Simulation summary

TaNb2V3Mn6 [Cmmm] / r2SCAN meta-GGA / unit cell volume (24 atoms) 310.6 Å³
Zn₅Pd₆Hf [Cmmm] / DFT (PBEsol) / cell volume (24 atoms) 344.6 Å³
InYBa₂Te₅ [Cmc2₁] / r2SCAN meta-GGA / unit cell volume 1339 Å³ / number of formula units Z 4 / volume per atom 37.19 Å³
W₃Ta₄ [I4/mmm] / MS-PBEl / unit cell volume 234.5 Å³ / number of formula units Z 2 / volume per atom 16.75 Å³
PtYAs [P6₃mc] / DFT (PBE) / cell volume (Z = 2) 123.1 Å³
Bi₂Pd₃Ca [C2/m] / r2SCAN meta-GGA / unit-cell volume (24 atoms) 526.1 Å³
full-Heusler Fe₂MnSi / PET-OMat-S (machine-learned potential) / volume of the conventional unit cell 173.7 Å³ / number of formula units Z 4
NiIr₂Ti₃Si₃ [P-62m] / r2SCAN meta-GGA / volume of the conventional unit cell (9 atoms) 124.5 Å³ / volume per atom 13.83 Å³
Li₅SbO₅ [C2/m] / r2SCAN meta-GGA / unit-cell volume (Z = 2) 212.5 Å³
GaNb₃CN [P-3m1] / r2SCAN meta-GGA / volume of the unit cell 158.0 Å³ / number of formula units Z 2
In₄CuNi₆Pd [Pmm2] / PET-OMat-S (machine-learned potential) / unit cell volume (Z = 1) 196.7 Å³ / volume per atom 16.39 Å³
GaZrSi [P-6m2] / r2SCAN meta-GGA / cell volume (3 atoms) 51.32 Å³ / volume per atom 17.11 Å³
BiGaS₂ [R-3m] / DFT (PBEsol) / cell volume V (hexagonal axes, Z = 3) 269.0 Å³
BaMg2MoO6 [P-1] / r2SCAN meta-GGA / conventional cell volume 588.8 Å³ / number of atoms in the cell 40
Pd₅YMgAsP [P4mm] / WC / unit cell volume 146.0 Å³ / number of atoms in the cell 9
GaMgCa₄ [C2/c] / r2SCAN meta-GGA / unit cell volume (Z = 4) 818.4 Å³ / volume per atom 34.10 Å³
LaSbO₄ [C2/c] / DFT (PBEsol) / volume of the conventional unit cell 337.8 Å³ / number of formula units Z 4 / volume per atom 14.08 Å³
Ag₂SiP₂ [I-42d] / HSEsol / volume of the unit cell (20 atoms) 357.2 Å³
SnGeO₄ [Cmmm] / rigid-ion Morse (force field) / unit-cell volume 127.6 Å³ / number of formula units Z 2
CuInO [P4₂22] / DFT (PBE) / volume of the conventional unit cell (Z = 4) 223.3 Å³ / volume per atom 18.61 Å³
Ba₃Si₂P₄ [C2/c] / r²SCAN+rVV10 / conventional cell volume (Z = 4) 1014 Å³ / volume per atom 28.18 Å³
Ga₂Te₃ [Fmm2] / rev-vdW-DF2 / volume of the conventional unit cell 566.9 Å³ / number of atoms in the cell 20
HgCd₄S₄Te [Imm2] / PET-OMat-S (machine-learned potential) / volume of the conventional unit cell 563.7 Å³ / number of formula units Z 2
Na₂OHI [I4/mmm] / DFT (PBE) / unit-cell volume (40 atoms) 1211 Å³
ordered HgS₀.₅Se₀.₅ [Cm] / DFT (PBEsol) / unit-cell volume (24 atoms) 653.8 Å³
4Hc-TaSe2 [P63mc] / PBE+D3(BJ) / volume of the unit cell (Z = 4) 252.8 Å³
CaGeSe₂ [P4/mmm] / r²SCAN+rVV10 / cell volume V 96.12 Å³ / number of atoms in the cell 4
NbI₅ [P-1] / r²SCAN0 / unit cell volume 503.9 Å³ / number of formula units Z 2
Fr2CrCl5·4H2O [C2/c] / r²SCAN+U / cell volume V 1504 Å³ / number of atoms in the cell 80
LiMnAs [P4/nmm] / DFT (PBEsol) (remark: not the ground state) / unit cell volume (6 atoms) 90.52 Å³ / volume per atom 15.09 Å³
GaIn₄AsSb₄ [R3m] / HSE06 hybrid DFT / cell volume (hexagonal axes) 975.9 Å³ / number of formula units Z 3
CuSi₂ [P4/mmm] / PET-OMat-S (machine-learned potential) / volume of the unit cell 42.60 Å³ / number of atoms in the cell 3 / volume per atom 14.20 Å³